Simulation summary

- orthorhombic NiCaGe (Pnma): DFT (PBEsol) total spin moment per formula unit 0.00 μB
- A15 SnTa3: DFT (r2SCAN) net magnetic moment 0.00 μB per formula unit